C6H12N5NaO5 in P-1, triclinic
functional: r2SCAN+rVV10
average atomic basin volume of sodium from Bader analysis: 8.4 Å^3
average atomic basin volume of carbon from Bader analysis: 9.5 Å^3
average atomic basin volume of oxygen from Bader analysis: 18.3 Å^3
average atomic basin volume of nitrogen from Bader analysis: 12.9 Å^3
average atomic basin volume of hydrogen from Bader analysis: 3.2 Å^3

ZrAl3(001)/c-BN(100) interface
functional: r2SCAN+rVV10
remark: this method failed a lab check: work of separation
W_sep: 3.31 J/m2

SrNi2V2O8·2H2O in C2/m, monoclinic
functional: DFT-HSE06
maximum absolute local magnetic moment on Ni (atomic-sphere integration): 1.72 μ_B

Ge2 Hf2 Ta1 in P4/mbm, tetragonal, (2 1 1)-oriented surface
functional: DFT-r2SCAN
workfunction: 4.1 eV

Au3 Ge4 La2 Mn1 in P-4m2, tetragonal
functional: DFT-r2SCAN
5d orbital population per La atom (occupied states): 2.1
occupied La 5d band center relative to the Fermi level: -2.84 eV
4f orbital population per La atom (occupied states): 0.2
occupied La 4f band center relative to the Fermi level: -1.93 eV
3d orbital population per Mn atom (occupied states): 5.5
occupied Mn 3d band center relative to the Fermi level: -3.41 eV

Co2 Ni3 Pt3 in Pm, monoclinic
functional: DFT-HSE06
magnetic moment per atom: 1.1 Bohr magnetons per atom

Ag2 Ge1 S3 in Imm2, orthorhombic
functional: DFT-r2SCAN
bandgap pressure coefficient α_P: 47.0 meV/GPa
computed dE_g/d ln V: -2.65 eV
computed a_V (lowest direct gap): -2.28 eV
modulus of hydrostatic compression: 56.5 GPa

ZrGeTe in P4/nmm
functional: r2SCAN with spin–orbit coupling
remark: The undoped crystal's own electrons and holes change the coefficient by 10 μV/K or more up to 10²¹ per cm³ at 300 K, up to 10²¹ at 600 K and up to 10²¹ at 900 K, and the second set's often at heavier doping and lower temperature too. Those values, of which some even have their sign reversed, hang on the overlap, and on giving electrons and holes the same relaxation time. r2SCAN can close a real gap. HSE06 gives these bands no gap
intrinsic electrical conductivity in the a direction divided by the relaxation time at 300 K: 330 ×10¹⁸ per Ω m s
intrinsic electrical conductivity in the a direction divided by the relaxation time at 600 K: 320 ×10¹⁸ per Ω m s
intrinsic electrical conductivity in the a direction divided by the relaxation time at 900 K: 320 ×10¹⁸ per Ω m s
intrinsic σ/τ along c at 300 K: 28 ×10¹⁸ per Ω m s
intrinsic σ/τ along c at 600 K: 28 ×10¹⁸ per Ω m s
intrinsic σ/τ along c at 900 K: 28 ×10¹⁸ per Ω m s